Computed values

| Compound | Space group | Case | Method | Remark | Result | observed |
|---|---|---|---|---|---|---|
| sodium gold oxide (NaAuO2) | P2_1/c | - | r2SCAN meta-GGA | - | magnetization M 0.0 μB per atom | - |
| Rb3Sc3TiSe8 | R-3m | - | r2SCAN+rVV10 | - | E_hull 11 meV/atom; cohesive energy per atom 4.52 eV per atom; ρ_calc 4.25 g/cc | - |
| InCr(BF4)F2 | P1 | - | r2SCAN+U and HSE06 | signs depend on the cell's orientation | piezoelectric strain constant d31 3.6 pC/N; piezoelectric strain constant d32 -1.6 pC/N; piezoelectric strain constant d33 -16.4 pC/N; piezoelectric strain constant d34 -11.3 pC/N; piezoelectric strain constant d35 13.2 pC/N; piezoelectric strain constant d36 2.2 pC/N | - |
| SrLaGa3O7 | Cmm2 | holes | HSE06+SOC | - | thermopower at 900 K for a doping level of 1e+18 cm⁻³ 786 uV/K; thermopower at 900 K for a doping level of 1e+19 cm⁻³ 588 uV/K; thermopower at 900 K for a doping level of 1e+20 cm⁻³ 390 uV/K; thermopower at 900 K for a doping level of 1e+21 cm⁻³ 199 uV/K | - |
| intermetallic Co2Al3 | P-3m1 | +2% isotropic strain within the (11-20) plane | PBEsol+DMFT | - | maximum long-time d-shell magnetic moment in the paramagnetic phase 0.189 μ_B; largest equal-time local magnetic moment of any d shell 1.343 μ_B; quasiparticle mass renormalization 1.361 | - |
| Zn2BeO3 | Imm2 | Cl on O's site, site 2b at 0 0.5 0.3, in the growth that favours it most | r2SCAN with HSE06 band edges | further charges may be stable | defect formation energy of the +1 charge state for E_F at the valence band edge -1.47 eV; defect formation energy of the 0 charge state for E_F at the valence band edge 2.05 eV | - |
| W2Se3S | P-6m2 | - | r2SCAN+rVV10 and r2SCAN | - | largest longitudinal component of the piezoelectric stress tensor in any direction 0.00 C/m²; effective d_33 along the optimum direction 0.0 pC/N; highest piezoelectric d constant for shear deformation 0.0 pC/N; magnitude of d_h 0.0 pC/N; longitudinal g_max 0.1 mV m/N; maximum piezoelectric coupling k² for the thickness mode 0.0 % | - |
| GaY8As3Se4 | R-3m | - | r2SCAN meta-GGA | - | D(E_F) 0.25 per eV per atom | - |
| Ga6Sb5N | P31m | - | r2SCAN meta-GGA | - | ρ_calc 5.769 g/cc; avg. NN distance r_NN 2.354 angstrom; a-axis length 7.151 angstrom; cell length c 6.768 angstrom; average distance d_avg from N to the 4 nearest atoms 2.015 angstrom; average distance d_avg from Sb to the 4 nearest atoms 2.662 angstrom | - |
| vanadium dihydride (111) on top of strontium oxide (100) | - | - | r2SCAN+rVV10 | - | minimum atom–atom distance between film and substrate 2.00 angstrom; interface dipole (ID) 2.80 eV | - |
| LaGa3O6 | P63/mmc | - | r2SCAN meta-GGA | - | calculated smallest valence-to-conduction band separation at the same k-point 3.08 eV | - |
| Y6TeO12 | R-3 | valence-band holes | r2SCAN+SOC | - | thermopower at 900 K for a doping level of 1e+18 cm⁻³ 850 uV/K; thermopower at 900 K for a doping level of 1e+19 cm⁻³ 651 uV/K; thermopower at 900 K for a doping level of 1e+20 cm⁻³ 453 uV/K; thermopower at 900 K for a doping level of 1e+21 cm⁻³ 253 uV/K | - |
| Sr2AlTiS5 | Cmc21 | - | r2SCAN meta-GGA | - | compression modulus 53 GPa | - |
| calcium tantalum oxide (Ca4Ta6O19) | I23 | - | r2SCAN meta-GGA | - | conduction-band Fröhlich electron–phonon coupling constant 2.55; E_b (electron polaron) 187 meV; effective mass of the electron polaron 1.1 m_e; hole Fröhlich coupling constant 4.33; hole polaron stabilization energy 326 meV; effective mass of the hole polaron 5.5 m_e | - |
| nickel tungsten fluoride (NiWF6) | R-3 | - | BEEF-vdW | - | largest single-site spin moment (m_max) 1.464 μ_B | - |
| RhPt3Si4 | Pm | - | r2SCAN meta-GGA | - | (ρλ)_max (worst transport axis) 23.5 ×10⁻¹⁶ Ω m² | - |
| iron niobium fluoride (FeNbF6) | Fm-3m | -1% isotropic strain within the (001) plane | PET-OMat-S (machine-learned potential) | - | strain-induced change in total energy 2.027 meV/atom; average in-plane stress (tensile positive) -1.964 GPa | - |
| Cu2AsPO7 | Cm | - | r2SCAN meta-GGA | - | bandgap pressure coefficient α_P -57.4 meV/GPa; calculated slope of E_g versus the natural logarithm of volume 4.51 eV; calculated V(∂E_g^dir/∂V) 4.66 eV; logarithmic volume derivative of the magnetic moment 0.01; bulk modulus 78.6 GPa | - |
| In3AgSb2Te2 | P-4m2 | - | HSE06 hybrid DFT | - | calculated energy gap 0.4 eV | - |
| Ga5InSe5S | Cm | - | r2SCAN+D3(BJ) | - | enthalpy of formation -0.7 eV per atom | - |
| calcium scandium oxide (Ca3Sc4O9) | C2/m | - | DFT (PBEsol) | - | compression modulus 151 GPa | - |
| intermetallic LaRh | P6_3/mmc | - | r2SCAN meta-GGA | - | enthalpy of formation -0.4 eV per atom | LaRh (Cmcm): formation enthalpy -113 kJ/mol, or -0.584 eV/atom (298 K, high temperature calorimetry) |
| K2Cd(SeO3)2 | R-3m | interstitial Cd | r2SCAN with HSE06 band edges | further charges may be stable | emission FWHM at 300 K for hole capture in charge state 0 0.65 eV | - |
| intermetallic ZrNb2Al4 | I4/mmm | - | r2SCAN meta-GGA | - | Zr-site V_zz 3.55 ×10²¹ V/m²; η_Q(Zr) 0.00; unsigned quadrupole coupling constant (QCC) of Zr 15.1 MHz; maximum zirconium nuclear quadrupole resonance (NQR) frequency 4.53 MHz; Nb-site V_zz -8.45 ×10²¹ V/m²; η_Q(Nb) 0.00 | - |
| magnesium indium titanium sulfide (Mg2InTi3S8) | R-3m | - | r2SCAN meta-GGA | - | Mg-site V_zz 0.31 ×10²¹ V/m²; η_Q(Mg) 0.62; unsigned quadrupole coupling constant (QCC) of Mg 1.50 MHz; maximum magnesium nuclear quadrupole resonance (NQR) frequency 0.422 MHz; In-site V_zz 3.98 ×10²¹ V/m²; η_Q(In) 0.69 | - |
| intermetallic Zr6RuIr5 | P2/m | - | r2SCAN meta-GGA | - | mean Bader charge on zirconium atoms 1.67 e; mean Bader charge on ruthenium atoms -1.21 e; mean Bader charge on iridium atoms -1.77 e | - |
| intermetallic SrAu10Sn | Pmmm | - | r2SCAN meta-GGA | - | D(E_F) 0.37 per eV per atom | - |
| calcium silver bismuth sulfide (Ca2AgBiS4) | Fmm2 | F at the S position, 8c (0, 0.25, 0.47) | HSE06 hybrid DFT | - | (1+/0) donor level above the valence band 1.31 eV; (1+/0) donor level below the conduction band 0.00 eV | - |
| HgV2(P2O7)2 | P-1 | - | HSE06 hybrid DFT | - | calculated smallest valence-to-conduction band separation at the same k-point 2.71 eV; calculated band-gap energy (incl. SOC) 2.53 eV | - |
| tungsten silicide (WSi) | P4/nmm | Bi at the Si position, 1/16 substitution | HSE06 hybrid DFT | - | density of states N(E) averaged over approximately E_F ± 0.4 eV 0.237 states/eV per atom | - |
| NdCd (111) on top of cubic hafnium oxide (111) | - | - | r2SCAN+rVV10 | this method failed a lab check: work of separation | work of separation (WoS) 1.03 J m⁻² | - |
| sodium iridium bromide (Na2IrBr6) | P-31m | - | r2SCAN+rVV10 | - | magnetization M 0.1 μB per atom | - |